Calculated properties

AgBS2 (I-42d) (at 300 K) was studied in r²SCAN, where its median mean free path of heat-carrying phonons equals 7.3 nm, its median group velocity of heat-carrying phonons equals 2.0 km s⁻¹ and its median lifetime of the phonons responsible for heat conduction equals 6.3 ps.